trigonal mercury indium zirconium iodide (HgInZrI6) [No. 149] by r2SCAN+rVV10 -> CBM effective mass 4.50 m_e
triclinic Ni2BC [No. 2] by HSE -> calculated E_gap 0.0 eV
monoclinic cobalt nickel phosphide (CoNiP6) [No. 12], spin-orbit: if heavy by isotropic Eliashberg theory in r2SCAN -> isotropic Migdal–Eliashberg critical temperature 2.3 K
monoclinic Rb3TaCl2F6 [No. 12] by r²SCAN -> electron DOS effective mass 13 m_e, effective density of states in the conduction band at 300 K 1.2e+21 cm^-3, energy separation between the two lowest conduction bands 0.02 eV, effective hole mass 7.5 m_e, hole DOS mass mdh 6.4 m_e, effective density of states at the valence band edge at 300 K 4.1e+20 cm^-3